Formula	Space group	Theory	Result
ZrInKCl<sub>6</sub>	P-31c	r²SCAN+rVV10	unit cell volume (18 atoms) 559.4 Å³
BaAcSiO3N	Pnma	DFT-r2SCAN	volume of the unit cell (Z = 4) 432.9 Å³; volume per atom 15.46 Å³
Sn<sub>2</sub>TiSr<sub>3</sub>O<sub>9</sub>	P-3m1	r²SCAN-L	unit cell volume (Z = 1) 195.3 Å³
silicon(IV) oxide	Cmcm	DFT-PBEsol	cell volume 904.1 Å³; number of formula units Z 16
SnPdY	P6<sub>3</sub>mc	DFT-r2SCAN	cell volume 134.1 Å³; number of atoms in the cell 6; volume per atom 22.35 Å³
YGe	F-43m	DFT-r2SCAN	unit-cell volume (Z = 4) 276.5 Å³
Pt<sub>2</sub>ZrS<sub>2</sub>Te<sub>4</sub>	P3m1	rVV10	unit-cell volume (Z = 1) 226.5 Å³; volume per atom 25.17 Å³
BaSrYAsO6	F-43m	MACE-MPA-0 (machine-learned potential)	unit-cell volume 555.0 Å³; number of atoms in the cell 40
Ta<sub>2</sub>Zr	P6<sub>3</sub>/mmc	PET-MAD-S 1.6 (machine-learned potential)	cell volume V 244.0 Å³; number of formula units Z 4; volume per atom 20.33 Å³
CuCoRhIr	P3m1	DFT-PBEsol	volume of the conventional unit cell (4 atoms) 50.90 Å³; volume per atom 12.72 Å³
RuCoCaSiGe	P4mm	DFT-PBEsol	unit cell volume (Z = 4) 322.7 Å³; volume per atom 16.14 Å³
Pt<sub>2</sub>Hf<sub>3</sub>Se<sub>10</sub>	C2/m	PET-MAD-S 1.6+D3(BJ) (machine-learned potential)	unit cell volume 716.1 Å³; number of formula units Z 2; volume per atom 23.87 Å³